{"formula": "monoclinic Y6BiP3S2", "sg": "C2/m", "xc": "DFT-r2SCAN", "shear modulus [GPa]": 55.5, "Young's modulus [GPa]": 136, "Poisson ratio": 0.23, "density [g/cm³]": 5.24, "hydrostatic bulk modulus [GPa]": 83.5, "universal anisotropy index": 0.56}